Simulation summary

Crystal, Symmetry, Functional, Result
trigonal Na2Ba6Nb2O9(PO4)2, P-3m1, DFT-r2SCAN, electron polaron level below the CBM 1.46 eV; self-trapping energy E_ST for electrons 0.43 eV; depth of the self-trapped electron level on Nb 1.46 eV
BaW2TeO9, P21, DFT-r2SCAN, electron polaron level below the CBM 1.51 eV; self-trapping energy E_ST for electrons 0.67 eV